NpTl₂Br₆ in P3̄1m by r2SCAN+rVV10 → energy of formation -1.3 eV/atom
titanium trisulfide in P2₁/m by HSE06+D3 → energy of formation -1.2 eV/atom
Ca3Ni2In2 in Pbcm by r2SCAN → energy of formation -0.4 eV/atom
IrRu₃ in P6₃/mmc by r2SCAN → energy of formation -0.1 eV/atom
NiAuZn10 in Imm2 by HSE06 (remark: doubtful: it includes the strain energy of another functional's geometry) → energy of formation -0.1 eV/atom
InScY in P6₃/mmc by r2SCAN → energy of formation -0.5 eV/atom
Cu₆PdPt in P4/mmm by MACE-MPA-0 (machine-learned potential) → energy of formation -0.1 eV/atom
Zn₂SrBaSi₂ in P3̄m1 by r2SCAN → energy of formation -0.5 eV/atom
RhLaSiP in P4/nmm by LDA → energy of formation -1.2 eV/atom
AlScPdTe₅ in C2/m, nonmagnetic calculation by r2SCAN+rVV10 → energy of formation -0.7 eV/atom
GaCu₄Th₂Si₃ in P4̄m2 by r2SCAN → energy of formation -0.6 eV/atom
ScAlN2 in Pmc21 by vdW-DF-cx (remark: doubtful: it includes the strain energy of another functional's geometry) → energy of formation -1.9 eV/atom